## Cd7SSe3Te3 [#8]
r2SCAN results
unit cell volume: 703.6 Å³
number of formula units Z: 2